{"compound": "Sc3Rh4Ga", "space_group": "R-3m", "method": "r²SCAN", "bulk modulus K [GPa]": 163}
{"compound": "Y5Si", "space_group": "C2/m", "method": "GGA-PBEsol", "minimum optical phonon frequency ω_min at the Γ point (imaginary modes negative) [cm-1]": 37.17}
{"compound": "hexagonal La2O3", "system": "defect pair of N replacing O and Ge replacing La", "method": "HSE", "remark": "Ge_La–N_O(+5) may not be converged", "metastable (4+/5+) thermodynamic transition level above the valence band edge [eV]": 1.55, "metastable (4+/5+) thermodynamic transition level below the conduction band edge [eV]": 3.75}
{"compound": "CeOs2B2", "space_group": "Fddd", "method": "r²SCAN", "formation energy [eV atom⁻¹]": -0.54}
{"compound": "CuGeAs2", "space_group": "I-42d", "method": "HSE", "formation energy [eV atom⁻¹]": 0.01}
{"compound": "Y2BO3N", "space_group": "P3m1", "system": "(11-20) face", "method": "r²SCAN", "specific surface energy [J/m²]": 1.09}
{"compound": "Mn2Ni3Ge", "space_group": "R-3m", "system": "neutral Ge monovacancy, simulation box of 24 atoms", "method": "HSEsol", "density of states within about 0.4 eV of the Fermi energy [states/eV per atom]": 0.305, "spin polarisation near the Fermi level [%]": -21.77, "net magnetic moment of the simulation cell (spin only) [Bohr magnetons]": 41.01, "maximum local spin moment [Bohr magnetons]": 4.266}
{"compound": "Co6BGa2", "space_group": "P-62m", "system": "spin-paired calculation", "method": "DFT-LDA", "remark": "doubtful: it includes the strain energy of another functional's geometry", "E − E(FM start) [meV per Co atom]": 27.31}
{"compound": "Ca2Ag2GaSn3", "space_group": "Cm", "system": "at 0.5 GPa", "method": "r2SCAN+SOC", "cell volume per atom [Å3/atom]": 23.6}
{"compound": "Cd5Se3Te2", "space_group": "Imm2", "method": "bond-order (force field)", "minimum optical phonon frequency ω_min at the Γ point (imaginary modes negative) [cm-1]": 43.56}
{"compound": "TbIrSi3", "space_group": "I4mm", "method": "HSE", "intrinsic σ/τ at 300 K [×10¹⁸ per Ω m s]": 410, "intrinsic σ/τ at 600 K [×10¹⁸ per Ω m s]": 410, "intrinsic σ/τ at 900 K [×10¹⁸ per Ω m s]": 410}
{"compound": "CaVF7", "space_group": "P21/m", "method": "HSE", "calculated smallest direct band-gap energy Eg,dir [eV]": 4.42, "calculated energy gap including spin-orbit interaction [eV]": 4.42}
{"compound": "Ga4SnS7", "space_group": "Pc", "system": "holes in the valence band", "method": "HSE06 + spin-orbit coupling", "thermopower S with 1e+18 carriers/cm³ at 900 K [uV/K]": 712, "thermopower S with 1e+19 carriers/cm³ at 900 K [uV/K]": 514, "thermopower S with 1e+20 carriers/cm³ at 900 K [uV/K]": 317, "thermopower S with 1e+21 carriers/cm³ at 900 K [uV/K]": 129}
{"compound": "LuScIn2N4", "space_group": "I4/mmm", "system": "at 8 GPa", "method": "HSE", "calculated band-gap energy [eV]": 1.46}
{"compound": "ZnWN2", "space_group": "P63/mmc", "method": "r²SCAN", "cell volume per atom [Å3/atom]": 9.8}
{"compound": "Ba2Ti4O9F2", "space_group": "C2/m", "system": "Ho replacing Ba, growth conditions giving the lowest defect formation energy", "method": "r2SCAN with HSE06 band edges", "remark": "further charges may be stable", "formation energy at the VBM for charge state +1 [eV]": -2.85}
{"compound": "ZnBe3Te4", "space_group": "P-43m", "system": "holes", "method": "HSE06 + spin-orbit coupling", "thermopower S with 1e+18 carriers/cm³ at 900 K [uV/K]": 600, "thermopower S with 1e+19 carriers/cm³ at 900 K [uV/K]": 403, "thermopower S with 1e+20 carriers/cm³ at 900 K [uV/K]": 215, "thermopower S with 1e+21 carriers/cm³ at 900 K [uV/K]": 81}
{"compound": "Ti3PtAl2N", "space_group": "Fd-3m", "method": "r²SCAN", "spectral reflectance R(λ) at 450 nm [%]": 40, "spectral reflectance R(λ) at 550 nm [%]": 47, "spectral reflectance R(λ) at 633 nm [%]": 56, "spectral reflectance R(λ) at 650 nm [%]": 57}
{"compound": "RbLiSe", "space_group": "P4/nmm", "method": "HSE", "calculated smallest direct band-gap energy Eg,dir [eV]": 3.45}
{"compound": "Ta2VTe6", "space_group": "C2/m", "method": "r2SCAN+rVV10", "elastic constant C11 [GPa]": 40.3, "elastic constant C12 [GPa]": 13.0, "elastic constant C13 [GPa]": 24.3, "elastic constant C22 [GPa]": 86.2, "elastic constant C23 [GPa]": 14.5, "elastic constant C33 [GPa]": 49.1}
{"compound": "Ta12WO33", "space_group": "C2", "system": "n-type carriers", "method": "r2SCAN + spin-orbit coupling", "thermopower S with 1e+18 carriers/cm³ at 600 K [uV/K]": -568, "thermopower S with 1e+19 carriers/cm³ at 600 K [uV/K]": -371, "thermopower S with 1e+20 carriers/cm³ at 600 K [uV/K]": -181, "thermopower S with 1e+21 carriers/cm³ at 600 K [uV/K]": -50}
{"compound": "CaPt2AlGa", "space_group": "P4/nmm", "method": "GGA-PBEsol", "formation energy [eV atom⁻¹]": -0.95}
{"compound": "MoCo4Ni3", "space_group": "I4/mmm", "system": "at 6 GPa", "method": "GGA-PBEsol", "lattice parameter a [angstrom]": 3.507, "c lattice constant [angstrom]": 13.73, "theoretical density [g/cm³]": 9.981, "⟨dNN⟩ [angstrom]": 2.425, "average Co-site bond length (12 nearest neighbors) [angstrom]": 2.463}
{"compound": "CsSnVBr6", "space_group": "P312", "method": "r2SCAN+U+rVV10", "Vzz at the Cs nucleus [×10²¹ V/m²]": -6.19, "electric field gradient asymmetry η at the cesium nucleus": 0.00, "magnitude of the Cs quadrupole coupling constant [MHz]": 0.513, "highest NQR transition frequency for Cs [MHz]": 0.110, "Vzz at the Sn nucleus [×10²¹ V/m²]": 1.57, "electric field gradient asymmetry η at the tin nucleus": 0.00}
{"compound": "VPdAu", "space_group": "C2/c", "method": "r²SCAN", "magnetic moment per atom [μB/atom]": 0.00}
{"compound": "TiWAlC", "space_group": "P-3m1", "method": "HSE", "density of states within about 0.2 eV of the Fermi energy [states/eV per atom]": 0.235, "isotropic shear modulus μ (Hill approximation) [GPa]": 136.5, "Young's modulus (Voigt–Reuss–Hill average) [GPa]": 327.2, "elastic constant C11 [GPa]": 339.3, "elastic constant C12 [GPa]": 64.16, "elastic constant C13 [GPa]": 121.9}
{"compound": "Ba2AgGa", "space_group": "P21/m", "method": "r²SCAN", "Ba 5d partial density of states at the Fermi level per eV per Ba atom": 0.40, "Ag 4d partial density of states at the Fermi level per eV per Ag atom": 0.022, "Ga 4s partial density of states at the Fermi level per eV per Ga atom": 0.019, "Ga 4p partial density of states at the Fermi level per eV per Ga atom": 0.40}
{"compound": "ZrCuSiP", "space_group": "P4/nmm", "system": "Co substituting for Cu, 1 in 8", "method": "GGA-PBEsol", "remark": "doubtful", "substitutional energy [eV]": -0.45}
{"compound": "TmAl3(BO3)4", "space_group": "R32", "method": "r2SCAN shifted to the HSE06 gap", "long-wavelength refractive index": 1.71, "electronic dielectric constant": 2.93, "n(589 nm)": 1.73, "birefringence in the long-wavelength limit": 0.060, "birefringence at 589 nm": 0.062, "Abbe value": 81}
{"compound": "NaFe(PO4)F", "space_group": "Pbcn", "method": "r2SCAN+U", "critical temperature for antiferromagnetic order [K]": 22, "mean-field transition temperature TMF [K]": 80, "Curie–Weiss θ [K]": -64, "width of the magnon spectrum [meV]": 8.9, "spin-wave velocity along the fastest direction [km s⁻¹]": 2.6}
{"compound": "Sc4GeSiN2", "space_group": "P-6m2", "method": "r²SCAN", "ε″ (interband, 3 eV)": 11, "ε″ (interband, 5 eV)": 8.2}
{"compound": "hexagonal Si3N4(10-10)/Ge2Sb2Te5(0001)", "method": "r2SCAN+rVV10", "interface separation energy [J/m²]": 0.83, "shortest nearest-neighbour distance across the interface [angstrom]": 2.10, "interface dipole Δ [eV]": 1.85}